Calculated properties

We ran r²SCAN on Sn-119 Mossbauer data on SnIn3Sc12 (P4/mmm, no. 123) and found that its Sn Mössbauer isomer shift with respect to CaSnO3 or SnO2 is 1.58 mm/s, its tin quadrupole splitting Δ is 0.00 mm/s, its zz component of the Sn electric-field-gradient tensor in its principal axis system is 0.051 ×10²¹ V/m² and its asymmetry parameter η of the Sn EFG tensor is 0.00.
We ran r²SCAN on Al4GaAu3Sr2 (P-4m2, no. 115) and found that its bulk modulus is 79 GPa.
When Ru4Zr5Sc (P4/mmm, no. 123) is calculated with r²SCAN, the volume-specific absorption cross-section σ_abs/V of a small sphere in H₂O (400–700 nm) is 11 μm²/μm³ and the volume-specific absorption cross-section σ_abs/V of a small sphere in H₂O (700–1350 nm) is 4.5 μm²/μm³.
When the (110) face of ω-phase Al7Cu2Fe (nonmagnetic calculation) is calculated with r²SCAN, the E_vac − EF is 4.0 eV.
We ran r²SCAN on BaCu2Al (P63/mmc) and found that its reflection dip wavelength λ_dip is 420 nm and its reflectivity at the dip is 25 %.
We ran HSE06 on YSbF8 (P2_1/m, no. 11) and found that its computed E_gap is 6.2 eV.
When ZnAu2AgMg2Sc2 (P-4m2, no. 115) is calculated with r²SCAN, the bulk modulus is 92 GPa.
When the InAs0.5Sb0.5–Al0.0625Ga0.9375Sb heterointerface, coherently strained to (001)-oriented GaSb is calculated with HSE06 + spin-orbit coupling, the band offset CBM(Al0.0625Ga0.9375Sb) − CBM(InAs0.5Sb0.5) is 0.628 eV, the band offset VBM(InAs0.5Sb0.5) − VBM(Al0.0625Ga0.9375Sb) is -0.063 eV, the computed band gap of InAs0.5Sb0.5 is 0.074 eV and the computed band gap of Al0.0625Ga0.9375Sb is 0.640 eV.